| crystal | space group | theory | result |
|---|---|---|---|
| Ba3LuPd2O9 | P63/mmc | DFT-r2SCAN | site-resolved magnetic moment (Pd) 0.15 Bohr magnetons |
| CuMg2F6 | Cmce | DFT-r2SCAN | site-resolved magnetic moment (Cu) 0.77 Bohr magnetons |
| Ca2NiNb2O8 | C2/c | r2SCAN+U | site-resolved magnetic moment (Ni) 1.72 Bohr magnetons |
| Rh4Pt4In | I4/mmm | DFT-r2SCAN | site-resolved magnetic moment (Rh) 0.20 Bohr magnetons; site-resolved magnetic moment (Pt) 0.04 Bohr magnetons |
| Ba10CuRu4O20 | I4/m | DFT-r2SCAN | site-resolved magnetic moment (Cu) 0.61 Bohr magnetons |
| Li5NiSi2O8 | C2 | r2SCAN+U | site-resolved magnetic moment (Ni) 1.95 Bohr magnetons |
| YbZr2F11 | Ibam | DFT-r2SCAN | site-resolved magnetic moment (Yb) 0.98 Bohr magnetons |
| CoRh2Zn | Fm-3m | DFT-r2SCAN | site-resolved magnetic moment (Co) 2.44 Bohr magnetons; site-resolved magnetic moment (Rh) 0.76 Bohr magnetons |